compound, space group, system, method, remark, highest phonon wavenumber at q = 0 (without LO–TO splitting) [cm⁻¹]
tetragonal Li1 Ni2 P2, "I4/mmm, No. 139", +1.5% (001) biaxial strain, HSE06, without LO-TO splitting, 505
LuInOSe2, P4/nmm, -, MACE-MPA-0 (machine-learned potential), without LO-TO splitting, 455